Computed values

monoclinic B1 Mn3 O5 (space group P2/m) by HSE06 -> calculated minimum direct energy gap 1.02 eV
CsTlCuF6 (space group Imma) by HSE06 -> calculated minimum direct energy gap 3.14 eV, calculated band-gap energy (incl. SOC) 3.14 eV
orthorhombic Sr1 Te4 Y2 (space group Cmcm) by HSE06 -> calculated minimum direct energy gap 1.57 eV, calculated band-gap energy (incl. SOC) 0.83 eV, calculated minimum direct band gap with spin-orbit coupling 1.41 eV
C12H6O4S4 (space group P21/c) by HSE06 -> calculated minimum direct energy gap 1.95 eV, calculated band-gap energy (incl. SOC) 1.73 eV
rhombohedral LaCrO3 by HSE06 -> calculated minimum direct energy gap 4.49 eV [experimental value: LaCrO3 (orthorhombic, Pnma): optical gap = 3.4 eV (optical measurement)]
triclinic Hf1 K2 Ni2 Se4 (space group P-1) by HSE06 -> calculated minimum direct energy gap 0.76 eV, calculated band-gap energy (incl. SOC) 0.76 eV
monoclinic Ba1 O11 Ti5 (space group P21/c) by HSE06 -> calculated minimum direct energy gap 4.38 eV, calculated band-gap energy (incl. SOC) 4.38 eV, ρ 4.58 g/cm3, energy above the convex hull of competing phases 5 meV/atom [experimental value: density = 4.58 g/cm³ (monoclinic, X-ray density, X-ray diffraction)]
triclinic C15H15Cl2N3O4 (space group P-1) by HSE06 -> calculated minimum direct energy gap 4.45 eV, calculated band-gap energy (incl. SOC) 4.45 eV
trigonal Cd2 Cs1 H8 K3 (space group P-3m1) by HSE06 -> calculated minimum direct energy gap 3.68 eV, calculated band-gap energy (incl. SOC) 3.65 eV
orthorhombic Ba1 H4 O4 P2 (space group Ccce) by HSE06 -> calculated minimum direct energy gap 6.78 eV, calculated band-gap energy (incl. SOC) 6.58 eV
triclinic C2 O6 Ta1 (space group P1) by r²SCAN+rVV10 -> calculated minimum direct energy gap 1.78 eV
trigonal Ac1 Bi2 Cs3 O6 (space group P-3m1) by HSE06 -> calculated minimum direct energy gap 4.16 eV, calculated band-gap energy (incl. SOC) 3.86 eV, calculated minimum direct band gap with spin-orbit coupling 3.91 eV